Within r2SCAN, PtPd₃Si₂ (space group Pmc2₁) is found to have an energy above hull of 51 meV/atom, a cohesive energy of 5.22 eV/atom, a states at Fermi level of 0.18 per eV per atom, an unenhanced Sommerfeld coefficient of 2.52 mJ/(mol K²), a density of 11.07 g/cm³ and a formation energy with spin-orbit coupling of -0.648 eV/atom.
Within r2SCAN, ZnIr₂TiLa (space group I4̄m2) is found to have an energy above hull of 60 meV/atom, a cohesive energy of 5.60 eV/atom, a states at Fermi level of 0.48 per eV per atom, an unenhanced Sommerfeld coefficient of 5.65 mJ/(mol K²), a density of 11.01 g/cm³ and a formation energy with spin-orbit coupling of -0.720 eV/atom.